First-principles data

| compound | symmetry | functional | result | lab value |
|---|---|---|---|---|
| lanthanum fluoride sulfide (LaSF) | P-6m2 | DFT (r2SCAN) | elastic constant C33 153.7 GPa; elastic constant C44 33.83 GPa; Poisson's ratio (Hill average) 0.303; longitudinal speed of sound in a polycrystal 5.337 km/s; transverse speed of sound in a polycrystal 2.838 km/s; elastic Debye temperature 348.8 K | - |
| HfCrAg | P4/nmm | DFT-PBEsol | elastic constant C33 212.2 GPa; elastic constant C44 43.32 GPa; Poisson's ratio (Hill average) 0.350; longitudinal speed of sound in a polycrystal 4.264 km/s; transverse speed of sound in a polycrystal 2.046 km/s; elastic Debye temperature 270.9 K | - |
| szomolnokite (FeSO4·H2O) | - | BEEF-vdW | elastic constant C33 62.2 GPa; elastic constant C44 22.1 GPa; elastic constant C66 29.6 GPa | - |
| Mn2Al3Si3O11(OH)3 | P21/m | LAK | elastic constant C33 289 GPa; elastic constant C44 63.7 GPa; elastic constant C66 95.8 GPa | - |
| SrMo2Si2C | P4/mmm | SOGGA11 | elastic constant C33 178.1 GPa; elastic constant C44 82.37 GPa; Poisson's ratio (Hill average) 0.208; longitudinal speed of sound in a polycrystal 6.615 km/s; transverse speed of sound in a polycrystal 4.016 km/s; elastic Debye temperature 514.7 K | - |
| cubanite (CuFe2S3) | Pnma | hybrid DFT (HSE06) | elastic constant C33 102 GPa; elastic constant C44 23.2 GPa; elastic constant C66 18.3 GPa | - |
| Zr2PdAl3 | R-3m | DFT-PBEsol | elastic constant C33 245.4 GPa; elastic constant C44 69.34 GPa; Poisson's ratio (Hill average) 0.259; longitudinal speed of sound in a polycrystal 6.288 km/s; transverse speed of sound in a polycrystal 3.588 km/s; elastic Debye temperature 461.4 K | - |
| scheelite-type yttrium orthovanadate | - | DFT-PBEsol | elastic constant C33 222.0 GPa; elastic constant C44 58.33 GPa; Poisson's ratio (Hill average) 0.326; longitudinal speed of sound in a polycrystal 6.959 km/s; transverse speed of sound in a polycrystal 3.535 km/s; elastic Debye temperature 520.6 K | YVO4 (I41/amd): Poisson's ratio 0.33 (single crystal, Nd-doped) |